First-principles data

Crystal  Space group  Case  Functional  Remark  Result
P-copper(I) tetrathiomolybdate  -  electrons  HSE06 with spin–orbit coupling  -  Seebeck coefficient at 900 K and a carrier concentration of 1e+18 cm⁻³ -754 μV/K; Seebeck coefficient at 900 K and a carrier concentration of 1e+19 cm⁻³ -556 μV/K; Seebeck coefficient at 900 K and a carrier concentration of 1e+20 cm⁻³ -359 μV/K; Seebeck coefficient at 900 K and a carrier concentration of 1e+21 cm⁻³ -174 μV/K
RbYO₂  R3̄m, No. 166  point defect Rbᵢ  r2SCAN with HSE06 band edges  further charges may be stable  unpaired-electron count n_unp at a net charge of +1 0.00; unpaired-electron count n_unp at a net charge of 0 1